Computed values

Antisite As on the P sublattice in ordered GaAs<sub>0.75</sub>P<sub>0.25</sub> [No. 215] (at the allowed chemical potentials that minimize its formation energy) was studied in r2SCAN with HSE06 band edges, where its defect formation energy at mid-gap equals -0.03 eV.